When PdAuSn8 (C222, #21) is calculated with r2SCAN, the volume of the unit cell is 495.6 Å³, the number of atoms in the cell is 20 and the volume per atom is 24.78 Å³. When ZnSnAs2 (zinc tin arsenide) (R3m, #160) is calculated with r2SCAN, the cell volume (hexagonal axes, Z = 3) is 303.7 Å³. When PbHgTe2 (Amm2) is calculated with r2SCAN+rVV10, the unit cell volume is 256.5 Å³ and the number of atoms in the cell is 8. We ran MACE-MPA-0 (machine-learned potential) on monoclinic hafnium oxide (P21/c, #14) and found that its cell volume (Z = 4) is 141.0 Å³. We ran PBEsol on Fe5Ni6Si (C2/m) and found that its volume of the conventional unit cell (Z = 2) is 256.4 Å³. When SOF2 (Pca21) is calculated with HSE06+D3, the conventional cell volume (16 atoms) is 278.7 Å³. We ran r2SCAN on Cu2GeTe3 (Cc) and found that its unit-cell volume (24 atoms) is 643.2 Å³. We ran PBEsol on CaGa2Po4 (I422) and found that its cell volume V is 449.7 Å³ and its number of formula units Z is 2. When Fr2TiCl6 (Fm-3m, #225) is calculated with PBEsol, the volume of the unit cell (Z = 4) is 1108 Å³. When IrCo2 (Fd-3m) is calculated with r2SCAN, the cell volume is 290.8 Å³, the number of atoms in the cell is 24 and the volume per atom is 12.12 Å³. We ran r2SCAN on EuZnSbF (P4/nmm, #129) and found that its cell volume V is 169.3 Å³, its number of formula units Z is 2 and its volume per atom is 21.16 Å³. We ran r2SCAN+rVV10 on Ta8TeBr (Amm2, #38) and found that its unit-cell volume (20 atoms) is 401.4 Å³ and its volume per atom is 20.07 Å³. When K2LiNbO4 (P21/c, #14) is calculated with r2SCAN, the cell volume (32 atoms) is 520.6 Å³. We ran optB86b-vdW on Ga2Al2SeS5 (Cm, #8) and found that its unit cell volume is 388.6 Å³ and its number of formula units Z is 2. We ran r2SCAN-L on Ge4SSe2Te (I-42m, #121) and found that its unit cell volume is 453.3 Å³ and its number of formula units Z is 2. We ran r2SCAN on Y2CuSnSb4 (I-42m, #121) and found that its unit-cell volume (16 atoms) is 413.0 Å³.